Simulation summary

NiIr3 (P-6m2) by DFT-r2SCAN -> mean imaginary part of the interband dielectric function from 800 to 2500 nm 86